DFT results

Compound; Symmetry; Theory; Result; measured
Ga1 O2 Pd1; R3̄m; vdW-DF3-opt2; density of states within about 0.2 eV of the Fermi level 0.123 states/eV per atom; -
α-thorium(IV) chloride; -; r2SCAN+rVV10; "energy above hull 0.0 meV/atom; cohesive energy 4.91 eV/atom; density 4.71 g/cm³; formation energy with spin-orbit coupling -2.588 eV/atom"; "density 4.64 g/cm³ (tetragonal), formation enthalpy -1186.8 kJ/mol (tetragonal, 298 K); ThCl4 (I41/amd): cohesive energy 4.75 eV per atom (heats of formation)"
Ag1 O8 Se2 Y1; R3̄; HSE06; "calculated least direct gap 4.94 eV; calculated band gap with spin-orbit coupling 4.66 eV"; -
F11 Fe6 O1; Amm2; r2SCAN+U; calculated band gap 0.7 eV; -